r²SCAN, harmonic gives SrBeBiH (R-3m, #166) an upper edge divided by lower edge of the lowest-frequency gap in the r2SCAN phonon spectrum (set to 1 without a gap) of 2.37, a r2SCAN ZPE of 78.1 meV atom⁻¹ and a phonon entropy at 298 K calculated with r2SCAN of 109.2 J/(mol K). PBEsol predicts that PtCu2Al (P4/mmm) has a lowest optical-branch frequency at the BZ center (negative for an imaginary mode) of 125.9 1/cm, an average linear CTE at 300 K of 11.97 ppm/K, a Grüneisen parameter at 300 K of 2.178, a C_p at 300 K of 96.44 J/(mol K) and a S at 298.15 K of 130.80 J/(mol K). r²SCAN+rVV10 gives WMoTeSeS2 (P3m1) a distance to the convex hull of 74 meV atom⁻¹, a cohesive energy of 4.94 eV per atom, a DOS at the Fermi level of 0.05 per eV per atom, a band value of the electronic specific heat coefficient of 0.72 mJ/(mol K²), a density of 7.46 g/cm³ and a spin-orbit-corrected formation energy per atom of -0.634 eV per atom. r2SCAN gives LaPtAg2 (Cmcm, #63) a distance to the convex hull of 77 meV atom⁻¹, a cohesive energy of 4.40 eV per atom, a DOS at the Fermi level of 0.37 per eV per atom, a band value of the electronic specific heat coefficient of 3.52 mJ/(mol K²), a density of 10.5 g/cm³ and a spin-orbit-corrected formation energy per atom of -0.539 eV per atom. r2SCAN predicts that Ba3Mg2Cu2P4 (P-3m1, #164) has a C_v(50 K) of 84 J/(mol K), a C_v(100 K) of 170 J/(mol K), a C_v(200 K) of 236 J/(mol K), a C_v(298 K) of 256 J/(mol K), a C_v(600 K) of 270 J/(mol K) and a C_v(1000 K) of 273 J/(mol K). r2SCAN predicts that BaCaPdAu (R3m) has a distance to the convex hull of 74 meV atom⁻¹, a cohesive energy of 3.58 eV per atom, a DOS at the Fermi level of 0.44 per eV per atom, a band value of the electronic specific heat coefficient of 4.12 mJ/(mol K²), a density of 6.89 g/cm³ and a spin-orbit-corrected formation energy per atom of -0.658 eV per atom. PBEsol+DMFT predicts that VSe (P-6m2, #187) has a linear specific heat coefficient γ of 7.878 mJ/(mol K²). r²SCAN+rVV10 predicts that amorphous Si71P15Mg14 oxide (remark: a learned potential made the glass) has a vibrational entropy at 300 K of 1.74 k_B per atom and a zero-point vibrational energy of 102 meV atom⁻¹.